DFT results

Compound & Space group & Theory & Result \\
\hline
CaSr$_{2}$Zn & P4mm & SevenNet-0 (machine-learned potential) & volume of the unit cell 156.4 Å³; number of atoms in the cell 4 \\
Cd$_{2}$Mg$_{6}$S$_{5}$Te$_{3}$ & P3m1 & SevenNet-0 (machine-learned potential) & unit cell volume 442.8 Å³; number of atoms in the cell 16 \\